crystal, symmetry, system, theory, remark, maximum zone-center phonon frequency (no LO-TO splitting) [1/cm]
Zr₂Ag₂GaAl, "P-6m2, no. 187", -, MACE-MPA-0 (machine-learned potential), without LO-TO splitting, 304
MgCd₂Be₂Te₅, "I-4m2, no. 119", +1.12% shear strain between [001] and [110], r2SCAN, without LO-TO splitting, 458
MgZn₄SeTe₄, "R3m, no. 160", -, PET-OMat-S+D3(BJ) (machine-learned potential), without LO-TO splitting, 302
CoNiZn₂, "P4/mmm, no. 123", -, HSE06, without LO-TO splitting, 244
PdCuO2, R-3m, -, LDA, without LO-TO splitting, 639
HfZrHg₂, "P4mm, no. 99", -, PBEsol, without LO-TO splitting, 174
chalcopyrite CuInTe₂, -, -, PBEsol, without LO-TO splitting, 180
Gd7LuO12, I212121, -, r2SCAN, without LO-TO splitting, 576